First-principles data

We ran rVV10 on AlLaPt (P4/nmm) and found that its unit cell volume (Z = 2) is 137.6 Å³ and its volume per atom is 22.93 Å³.
We ran GGA-PBE on BaSrTiZrO6 (F-43m) and found that its unit cell volume (40 atoms) is 553.1 Å³ and its volume per atom is 13.83 Å³.